{"formula": "t-tellurium", "case": "Br_Te center, in the growth that favours it most", "xc": "r2SCAN+rVV10 with HSE06 band edges", "formation energy with Fermi level in mid gap [eV]": 1.14}
{"formula": "cubic PRhSe", "sg": "P2_13, No. 198", "case": "H_i center, in the growth that favours it most", "xc": "r2SCAN with HSE06 band edges", "formation energy with Fermi level in mid gap [eV]": 1.73}
{"formula": "MgZnSe2", "sg": "R3m", "case": "Zn on Mg's site, in the growth that favours it most", "xc": "r2SCAN+rVV10 with HSE06 band edges", "formation energy with Fermi level in mid gap [eV]": -0.06}
{"formula": "θ-Al2O3", "sg": "C2/m", "case": "Al vacancy, site 4i at 0.09 0 0.3, in the growth that favours it most", "xc": "r2SCAN with HSE06 band edges", "formation energy with Fermi level in mid gap [eV]": 1.85}
{"formula": "ZnAl2Te4", "sg": "I-4", "case": "V on Zn's site, in the growth that favours it most", "xc": "r2SCAN+rVV10 with HSE06 band edges", "remark": "further charges may be stable", "formation energy with Fermi level in mid gap [eV]": 0.96}
{"formula": "monoclinic B2Cu2S3Se", "sg": "C2, No. 5", "case": "Be_B center, in the growth that favours it most", "xc": "r2SCAN with HSE06 band edges", "formation energy with Fermi level in mid gap [eV]": -0.34}
{"formula": "ZB indium monophosphide", "case": "Ti_In center, in the growth that favours it most", "xc": "r2SCAN+rVV10 with HSE06 band edges", "formation energy with Fermi level in mid gap [eV]": 1.71}
{"formula": "KCa4(BO3)3", "sg": "Ama2", "case": "K vacancy, in the growth that favours it most", "xc": "r2SCAN with HSE06 band edges", "remark": "further charges may be stable", "formation energy with Fermi level in mid gap [eV]": -1.02}
{"formula": "ScSiTe3", "sg": "P-31m", "case": "Br on Te's site, in the growth that favours it most", "xc": "r2SCAN+rVV10 with HSE06 band edges", "formation energy with Fermi level in mid gap [eV]": 0.90}
{"formula": "2H-silver aluminium oxide", "case": "V_Ag center, in equilibrium with the phases into which the crystal would decompose", "xc": "r2SCAN with HSE06 band edges", "formation energy with Fermi level in mid gap [eV]": 0.86}
{"formula": "triclinic AgInS5Zn3", "sg": "P1, No. 1", "case": "Ag_Zn center, site 1a at 0.5 0.34 0.01, in the growth that favours it most", "xc": "r2SCAN with HSE06 band edges", "remark": "further charges may be stable", "formation energy with Fermi level in mid gap [eV]": 0.23}
{"formula": "hexagonal hafnium(IV) sulfide", "sg": "P6_3/mmc, No. 194", "case": "Sc_Hf center, in the growth that favours it most", "xc": "r2SCAN+rVV10 with HSE06 band edges", "remark": "further charges may be stable", "formation energy with Fermi level in mid gap [eV]": 0.61}
{"formula": "triclinic aluminium orthovanadate", "sg": "P-1, No. 2", "case": "Cl_O center, site 2i at 0.48 0.38 0.29, in the growth that favours it most", "xc": "r2SCAN with HSE06 band edges", "remark": "further charges may be stable", "formation energy with Fermi level in mid gap [eV]": 1.15}
{"formula": "orthorhombic calcium scandium oxide", "sg": "Cmcm, No. 63", "case": "La_Ca center, in the growth that favours it most", "xc": "r2SCAN with HSE06 band edges", "remark": "further charges may be stable", "formation energy with Fermi level in mid gap [eV]": -1.75}
{"formula": "orthorhombic ClGaTe", "sg": "Pnnm, No. 58", "case": "Te_Ga center, in the growth that favours it most", "xc": "r2SCAN+rVV10 with HSE06 band edges", "formation energy with Fermi level in mid gap [eV]": 2.02}
{"formula": "rhombohedral boron subphosphide", "sg": "R-3m, No. 166", "case": "V_P center, in the growth that favours it most", "xc": "r2SCAN with HSE06 band edges", "formation energy with Fermi level in mid gap [eV]": 4.01}
{"formula": "monoclinic Ag2HgS2SnTe2", "sg": "C2, No. 5", "case": "V_S center, in the growth that favours it most", "xc": "r2SCAN+rVV10 with HSE06 band edges", "remark": "further charges may be stable", "formation energy with Fermi level in mid gap [eV]": 0.97}
{"formula": "B6As", "sg": "R-3m", "case": "N on As's site, in the growth that favours it most", "xc": "r2SCAN with HSE06 band edges", "formation energy with Fermi level in mid gap [eV]": 2.50}
{"formula": "monoclinic Ca3Ga2P4", "sg": "C2/c, No. 15", "case": "Li_Ca center, site 8f at 0.12 0.37 0.98, in the growth that favours it most", "xc": "r2SCAN with HSE06 band edges", "formation energy with Fermi level in mid gap [eV]": 0.23}
{"formula": "ZnAlON", "sg": "Pmc21", "case": "Li on Zn's site, in equilibrium with the phases into which the crystal would decompose", "xc": "r2SCAN with HSE06 band edges", "remark": "further charges may be stable", "formation energy with Fermi level in mid gap [eV]": 1.74}
{"formula": "triclinic P4Pr3Rb3S16", "sg": "P-1, No. 2", "case": "N_S center, site 2i at 0.45 0.1 0.38, in the growth that favours it most", "xc": "r2SCAN+rVV10 with HSE06 band edges", "remark": "further charges may be stable", "formation energy with Fermi level in mid gap [eV]": 1.58}
{"formula": "monoclinic Ga4O8Ti", "sg": "C2/m, No. 12", "case": "N_O center, site 4i at 0.35 0 0.54, in the growth that favours it most", "xc": "r2SCAN with HSE06 band edges", "formation energy with Fermi level in mid gap [eV]": 2.24}
{"formula": "MgHgZn2Se4", "sg": "I-42m", "case": "Zn on Mg's site, in the growth that favours it most", "xc": "r2SCAN+rVV10 with HSE06 band edges", "formation energy with Fermi level in mid gap [eV]": -0.06}
{"formula": "cubic HfRu2Si", "sg": "Fm-3m, No. 225", "case": "B_Si center, in the growth that favours it most", "xc": "r2SCAN with HSE06 band edges", "formation energy with Fermi level in mid gap [eV]": 2.10}
{"formula": "monoclinic Ag2In2Se3Te", "sg": "C2, No. 5", "case": "Co_In center, in the growth that favours it most", "xc": "r2SCAN+rVV10 with HSE06 band edges", "formation energy with Fermi level in mid gap [eV]": 0.84}
{"formula": "4H-Ge", "sg": "P63/mmc", "case": "Al on Ge's site, site 4e at 0 0 0.09, in the growth that favours it most", "xc": "r2SCAN with HSE06 band edges", "formation energy with Fermi level in mid gap [eV]": -0.05}
{"formula": "monoclinic In2Li2Se6Si", "sg": "Cc, No. 9", "case": "V_Se center, site 4a at 0.2 0.26 0.06, in the growth that favours it most", "xc": "r2SCAN+rVV10 with HSE06 band edges", "remark": "further charges may be stable", "formation energy with Fermi level in mid gap [eV]": 1.19}
{"formula": "monoclinic Ag2HgSeSiTe3", "sg": "Cm, No. 8", "case": "V_Se center, in the growth that favours it most", "xc": "r2SCAN+rVV10 with HSE06 band edges", "remark": "further charges may be stable", "formation energy with Fermi level in mid gap [eV]": 0.82}
{"formula": "tetragonal SSr3Te2", "sg": "I4/mmm, No. 139", "case": "V_S center, in the growth that favours it most", "xc": "r2SCAN+rVV10 with HSE06 band edges", "remark": "further charges may be stable", "formation energy with Fermi level in mid gap [eV]": -0.82}
{"formula": "rhombohedral IGZO", "sg": "R3m, No. 160", "case": "La_In center, in the growth that favours it most", "xc": "r2SCAN with HSE06 band edges", "formation energy with Fermi level in mid gap [eV]": 1.24}
{"formula": "orthorhombic Ca2O3Zn", "sg": "Cmc2_1, No. 36", "case": "N_O center, site 4a at 0 0.37 0.05, in the growth that favours it most", "xc": "r2SCAN with HSE06 band edges", "formation energy with Fermi level in mid gap [eV]": 2.90}
{"formula": "In6MoO12", "sg": "R-3, rhombohedral", "case": "substitutional Tb on the In site, at the defect's most favorable μ limit", "xc": "r2SCAN with HSE06 band edges", "remark": "further charges may be stable", "formation energy with Fermi level in mid gap [eV]": 0.65}